First-principles data

We ran r²SCAN on Gd$_{3}$AlS$_{6}$ [Cmc2$_{1}$] and found that its energy above hull is 0.0 meV/atom, its cohesive energy is 5.44 eV/atom and its density is 4.90 g/cm³.
When Rb$_{2}$MoSe$_{2}$S [C2/m] is calculated with r2SCAN+rVV10, the energy above hull is 31 meV/atom, the cohesive energy is 3.75 eV/atom and the density is 3.85 g/cm³.
We ran r2SCAN+U on NiRhRuO6 [P-31c] and found that its energy above hull is 97 meV/atom and its density is 6.31 g/cm³.
We ran r2SCAN+rVV10 on Zn$_{4}$(P$_{2}$Se$_{6}$)$_{3}$ [C2/m] and found that its energy above hull is 9 meV/atom, its cohesive energy is 3.01 eV/atom and its density is 4.33 g/cm³.
When CuSe2O5 [P21/c] is calculated with r²SCAN, the energy above hull is 0.0 meV/atom, the cohesive energy is 3.67 eV/atom and the density is 4.48 g/cm³.
We ran r²SCAN on BaGa2GeO6 [C2/c] and found that its energy above hull is 102 meV/atom, its cohesive energy is 5.07 eV/atom and its density is 4.85 g/cm³.
When Li$_{5}$PS$_{4}$F$_{2}$ [Amm2] is calculated with r²SCAN, the energy above hull is 53 meV/atom, the cohesive energy is 3.79 eV/atom and the density is 2.15 g/cm³.
When RbHgBeF$_{6}$ [C2] is calculated with r²SCAN, the energy above hull is 49 meV/atom, the cohesive energy is 3.55 eV/atom, the density is 4.66 g/cm³ and the formation energy with spin-orbit coupling is -2.409 eV/atom.
When Zn$_{4}$P$_{6}$N$_{12}$Te [I$\bar{4}$3m] is calculated with r²SCAN, the energy above hull is 0.0 meV/atom, the cohesive energy is 4.39 eV/atom, the density is 4.32 g/cm³ and the formation energy with spin-orbit coupling is -0.652 eV/atom. When it is measured, the density is 4.32 g/cm³ (cubic, from X-ray cell).
When Li2PrIrH8 [P-3m1] is calculated with r²SCAN (remark: 4f levels left out), the energy above hull is 14 meV/atom, the density is 5.37 g/cm³ and the formation energy with spin-orbit coupling is -0.544 eV/atom.
We ran r²SCAN on KIrZnH$_{6}$ [P312] and found that its energy above hull is 0.0 meV/atom, its cohesive energy is 2.89 eV/atom, its density is 4.68 g/cm³ and its formation energy with spin-orbit coupling is -0.283 eV/atom.
We ran r2SCAN+rVV10 on C$_{10}$H$_{18}$AuClCuN$_{4}$O$_{4}$ [C222$_{1}$] and found that its energy above hull is 423 meV/atom, its cohesive energy is 4.18 eV/atom, its density is 2.38 g/cm³ and its formation energy with spin-orbit coupling is -0.107 eV/atom.
When Li3Sr2US6 [C2/m, no. 12] is calculated with r²SCAN, the energy above hull is 16 meV/atom, the cohesive energy is 4.50 eV/atom, the density is 3.78 g/cm³ and the formation energy with spin-orbit coupling is -1.878 eV/atom.
We ran r2SCAN+rVV10 on PbPtI$_{6}$ [C2/m] and found that its energy above hull is 69 meV/atom, its cohesive energy is 2.55 eV/atom, its density is 5.68 g/cm³ and its formation energy with spin-orbit coupling is -0.268 eV/atom.
We ran r2SCAN+rVV10 on TiF$_{4}$ [C2/c] and found that its energy above hull is 30 meV/atom, its cohesive energy is 5.32 eV/atom and its density is 3.20 g/cm³. Experiment gives TiF4 (Pnma) a cohesive energy of 5.06 eV per atom (heats of formation) and a density of 2.798 g/cm³ (293.7 K).
We ran r2SCAN+rVV10 on PbHg2Cl6 [P-1] and found that its energy above hull is 50 meV/atom, its cohesive energy is 2.39 eV/atom, its density is 5.41 g/cm³ and its formation energy with spin-orbit coupling is -0.962 eV/atom.
When Sr$_{3}$VBr$_{8}$ [C222] is calculated with r2SCAN+U+rVV10, the energy above hull is 90 meV/atom and the density is 3.60 g/cm³.
When thortveitite-type Ni$_{2}$As$_{2}$O$_{7}$ is calculated with r2SCAN+U, the energy above hull is 34 meV/atom and the density is 4.93 g/cm³.
When CaFeF$_{6}$ [P$\bar{1}$] is calculated with r2SCAN+U, the energy above hull is 30 meV/atom and the density is 3.16 g/cm³.
We ran r2SCAN+rVV10 on K3NdAs2S8 [C2/c, no. 15] (remark: 4f levels left out) and found that its energy above hull is 0.0 meV/atom and its density is 2.91 g/cm³.
When Fr$_{2}$Ni$_{3}$S$_{4}$ [Fmmm] is calculated with r2SCAN+rVV10, the energy above hull is 0.0 meV/atom, the density is 5.62 g/cm³ and the formation energy with spin-orbit coupling is -0.874 eV/atom.
When Rb2Te5 [C2/m] is calculated with r2SCAN+rVV10, the energy above hull is 0.0 meV/atom, the cohesive energy is 2.67 eV/atom, the density is 4.94 g/cm³ and the formation energy with spin-orbit coupling is -0.639 eV/atom.
We ran r²SCAN on Li$_{3}$CeNp$_{2}$S$_{6}$ [C2/m] and found that its energy above hull is 30 meV/atom, its cohesive energy is 4.88 eV/atom and its density is 5.20 g/cm³.
We ran r2SCAN+rVV10 on CaLa$_{2}$Se$_{4}$ [Fd$\bar{3}$m] and found that its energy above hull is 149 meV/atom, its cohesive energy is 5.27 eV/atom and its density is 4.42 g/cm³.